| Formula | Space group | Case | Functional | Result |
|---|---|---|---|---|
| dinickel orthosilicate | Pnma | - | r2SCAN+U | root-mean-square displacement of Ni along one axis at 298 K 0.065 Å; root-mean-square displacement of Si along one axis at 298 K 0.059 Å; root-mean-square displacement of O along one axis at 298 K 0.071 Å |
| RuIr5Ga6 | Immm | - | r2SCAN | R at λ = 450 nm 44 %; R at λ = 550 nm 46 %; R at λ = 633 nm 47 %; R at λ = 650 nm 48 % |
| YFe2Ge2 | I4/mmm | (101) surface, ending in Y over Fe and, on the other side, ending in Fe over Ge | r2SCAN | average surface energy 1.65 J m⁻²; mean direction-averaged surface stress (tensile positive) -0.2 N/m |
| YbNi2As2 | I4/mmm | - | PET-OMat-S (machine-learned potential) | bulk elastic modulus 117 GPa |
| LaRhCN | P4/nmm | - | r2SCAN | unscreened intraband plasma energy 4.29 eV; lowest bulk plasmon energy 13.54 eV; α_s (opaque sample) 57 %; T_lum (film thickness 10 nm) 43 %; width of the hyperbolic region 0.00 eV; mean ε2 over 800–2500 nm (interband only, no Drude term) 11 |
| Rb4HI2Cl | Cmmm | - | r2SCAN | maximum zone-centre phonon frequency ω_max of the modelled cell 580.2 1/cm |
| YPtSi | Pnma | - | r2SCAN | C_abs/V of a small sphere in water (400–700 nm) 17 μm²/μm³; C_abs/V of a small sphere in water (700–1350 nm) 8.0 μm²/μm³ |
| double perovskite Ba2MnWO6 | Fm-3m | - | Meep, on r2SCAN+U with the gap of HSE06 | 365 nm extinction ratio as a wire-grid polarizer 0.5 dB; wire-grid polarizer transmittance at 365 nm 95 % |